Compound  Space group  Case  Method  Remark  Result
In2HfS3  P21/m  p-type carriers  r2SCAN with spin–orbit coupling  The undoped crystal's own electrons and holes change the coefficient by 10 μV/K or more up to 10¹⁹ per cm³ at 300 K, up to 10²⁰ at 600 K and up to 10²⁰ at 900 K, and the second set's often at heavier doping and lower temperature too. Those values, of which some even have their sign reversed, hang on the gap, and on giving electrons and holes the same relaxation time. r2SCAN usually makes a gap too narrow. HSE06 gives these bands a gap of 0.11 eV  highest power factor over relaxation time (300 K) 6.4 ×10¹⁰ W/(m K² s); highest power factor over relaxation time (600 K) 10 ×10¹⁰ W/(m K² s); highest power factor over relaxation time (900 K) 12 ×10¹⁰ W/(m K² s)
Bi3AsSe3  P21/m  electrons in the conduction band  HSE06 with spin–orbit coupling  -  highest power factor over relaxation time (300 K) 9.8 ×10¹⁰ W/(m K² s); highest power factor over relaxation time (600 K) 30 ×10¹⁰ W/(m K² s); highest power factor over relaxation time (900 K) 54 ×10¹⁰ W/(m K² s)
CdZnTe2  I-42d  p-type carriers  r2SCAN with spin–orbit coupling  -  highest power factor over relaxation time (300 K) 5.7 ×10¹⁰ W/(m K² s); highest power factor over relaxation time (600 K) 16 ×10¹⁰ W/(m K² s); highest power factor over relaxation time (900 K) 30 ×10¹⁰ W/(m K² s)
HgCd4O5  C2/m  p-type carriers  r2SCAN with spin–orbit coupling  The undoped crystal's own electrons and holes change the coefficient by 10 μV/K or more up to 10²¹ per cm³ at 300 K, up to 10²¹ at 600 K and up to 10²¹ at 900 K, and the second set's often at heavier doping and lower temperature too. Those values hang on the overlap, and on giving electrons and holes the same relaxation time. r2SCAN can close a real gap  highest power factor over relaxation time (300 K) 48 ×10¹⁰ W/(m K² s); highest power factor over relaxation time (600 K) 61 ×10¹⁰ W/(m K² s); highest power factor over relaxation time (900 K) 53 ×10¹⁰ W/(m K² s)
BiAuOS  C2/m  holes  HSE06 with spin–orbit coupling  -  highest power factor over relaxation time (300 K) 11 ×10¹⁰ W/(m K² s); highest power factor over relaxation time (600 K) 25 ×10¹⁰ W/(m K² s); highest power factor over relaxation time (900 K) 40 ×10¹⁰ W/(m K² s)
AgBiF4  P4/mmm  electrons in the conduction band  r2SCAN with spin–orbit coupling  -  highest power factor over relaxation time (300 K) 3.2 ×10¹⁰ W/(m K² s); highest power factor over relaxation time (600 K) 8.9 ×10¹⁰ W/(m K² s); highest power factor over relaxation time (900 K) 16 ×10¹⁰ W/(m K² s)
ZnIn3AsSe4  P1  p-type carriers  HSE06 with spin–orbit coupling  -  highest power factor over relaxation time (300 K) 6.9 ×10¹⁰ W/(m K² s); highest power factor over relaxation time (600 K) 23 ×10¹⁰ W/(m K² s); highest power factor over relaxation time (900 K) 41 ×10¹⁰ W/(m K² s)
orthorhombic BaZn2As2  -  electrons in the conduction band  r2SCAN with spin–orbit coupling  The undoped crystal's own electrons and holes change the coefficient by 10 μV/K or more up to 10¹⁸ per cm³ at 600 K and up to 10¹⁹ at 900 K, and the second set's often at heavier doping and lower temperature too. Those values hang on the gap, and on giving electrons and holes the same relaxation time. r2SCAN usually makes a gap too narrow. HSE06 gives these bands a gap of 0.72 eV  highest power factor over relaxation time (with a coefficient of at least 100 microvolt per K, 600 K) 13 ×10¹⁰ W/(m K² s)
OsAl2  I4/mmm  holes  r2SCAN with spin–orbit coupling  The undoped crystal's own electrons and holes change the coefficient by 10 μV/K or more up to 10¹⁸ per cm³ at 600 K and up to 10¹⁹ at 900 K, and the second set's often at heavier doping and lower temperature too. Those values hang on the gap, and on giving electrons and holes the same relaxation time. HSE06 gives these bands a gap of 1.05 eV  highest power factor over relaxation time (with a coefficient of at least 100 microvolt per K, 300 K) 9.7 ×10¹⁰ W/(m K² s); highest power factor over relaxation time (with a coefficient of at least 100 microvolt per K, 600 K) 39 ×10¹⁰ W/(m K² s)
ZnIr2S4  Fd-3m  electrons in the conduction band  HSE06 with spin–orbit coupling  -  highest power factor over relaxation time (with a coefficient of at least 100 microvolt per K, 300 K) 26 ×10¹⁰ W/(m K² s)
Cu2ZnSnSe3S  Cm  electrons  HSE06 with spin–orbit coupling  -  highest power factor over relaxation time (300 K) 3.2 ×10¹⁰ W/(m K² s); highest power factor over relaxation time (600 K) 11 ×10¹⁰ W/(m K² s); highest power factor over relaxation time (900 K) 21 ×10¹⁰ W/(m K² s)
yttrium oxyfluoride  P21/c  electrons in the conduction band  HSE06 with spin–orbit coupling  -  highest power factor over relaxation time (with a coefficient of at least 100 microvolt per K, 900 K) 16 ×10¹⁰ W/(m K² s)
Ca2Zr7O16  R-3  electrons in the conduction band  r2SCAN with spin–orbit coupling  -  highest power factor over relaxation time (300 K) 11 ×10¹⁰ W/(m K² s); highest power factor over relaxation time (600 K) 12 ×10¹⁰ W/(m K² s); highest power factor over relaxation time (900 K) 14 ×10¹⁰ W/(m K² s)
CaRhF5  C2/c  p-type carriers  HSE06 with spin–orbit coupling  The holes are so heavy that they may hop rather than move in bands, which the calculation assumes  highest power factor over relaxation time (300 K) 10 ×10¹⁰ W/(m K² s); highest power factor over relaxation time (600 K) 9.3 ×10¹⁰ W/(m K² s); highest power factor over relaxation time (900 K) 8.7 ×10¹⁰ W/(m K² s)
Bi6HfO8(PO4)2  C2  p-type carriers  HSE06 with spin–orbit coupling  -  highest power factor over relaxation time (300 K) 9.8 ×10¹⁰ W/(m K² s); highest power factor over relaxation time (600 K) 14 ×10¹⁰ W/(m K² s); highest power factor over relaxation time (900 K) 17 ×10¹⁰ W/(m K² s)
orthorhombic antimony sulfide  -  electrons in the conduction band  r2SCAN with spin–orbit coupling  -  highest power factor over relaxation time (300 K) 12 ×10¹⁰ W/(m K² s); highest power factor over relaxation time (600 K) 22 ×10¹⁰ W/(m K² s); highest power factor over relaxation time (900 K) 30 ×10¹⁰ W/(m K² s)